Zr2TiPt4Sb4 in I-42m
functional: r²SCAN
shear modulus: 52.9 GPa
Young's modulus: 139 GPa
Poisson ratio: 0.32
density: 10 g/cm³
hydrostatic bulk modulus: 127 GPa
universal anisotropy index: 0.14

Fe7Ge4 in Cmcm
functional: r²SCAN
resistivity times mean free path along worst axis: 42.1 ×10⁻¹⁶ Ω m²
spin polarisation of current: 20 %

Ho2ZnS2O14Te2 in P-1
functional: r²SCAN
elastic constant (C45): 4.6 GPa
elastic constant (C46): -3.0 GPa
elastic constant (C56): 7.5 GPa

Sn4GaMg3Ba2 in P-4m2
functional: r²SCAN
field gradient Vzz (Ba): 2.32 ×10²¹ V/m²
field gradient's asymmetry (Ba): 0.72
quadrupole coupling size (Ba): 13.2 MHz
highest NQR line (Ba): 7.16 MHz
field gradient Vzz (Ga): -3.08 ×10²¹ V/m²
field gradient's asymmetry (Ga): 0.00